First-principles data

trigonal CaAg4SnTe4 [P-3m1]
functional: HSEsol
magnetic moment: 0.00 μB/formula unit

orthorhombic LiBiO3 [Pnma]
functional: r2SCAN
net moment per formula unit: 0.00 μB

orthorhombic La2ZrS5 [Pmc21]
functional: r2SCAN
total spin moment per formula unit: 0.00 μB

SrCo3O4 [Cmmm]
functional: HSE06
remark: another spin order may be lower
net moment: 5.00 μB/formula unit

tetragonal Cr3Pt4Cu [P4/mmm]
functional: PBEsol+SOC
remark: not the ground state; doubtful
net moment per formula unit: 1.44 μB

tetragonal K2LiAsS4 [I-42m]
functional: r2SCAN+rVV10
total magnetic moment: 0.00 μB/formula unit

tetragonal Na5Te3 [I4/m]
functional: r2SCAN
net magnetic moment: 0.00 μB per formula unit

TiMn2 [P63/mmc]
functional: PBE
magnetic moment per formula unit: 0.00 μB

Li3Ru5Si2 [R-3m]
functional: r2SCAN
magnetic moment: 0.00 μB/formula unit

YMgAgPo3 [R3m]
functional: r2SCAN
total magnetic moment: 0.00 μB per formula unit

orthorhombic ScPd3Sn [Cmcm]
functional: r2SCAN
magnetic moment per formula unit: 0.00 μB

W3VSe8 [P-6m2]
functional: BEEF-vdW
net moment per formula unit: 0.92 μB

Na3USn2Te6 [C2/m]
functional: r2SCAN+rVV10
net moment: 0.00 μB/formula unit

orthorhombic Cu4TeSe5 [Pmmn]
functional: r2SCAN
total spin moment: 0.00 μB/formula unit

ScMgNi5 [P4/nmm]
functional: r2SCAN
remark: the magnetic order is undecided
magnetic moment: 0.00 μB per formula unit

monoclinic NaLi2TaSi4O12 [C2]
functional: r2SCAN
total spin moment: 0.00 μB/formula unit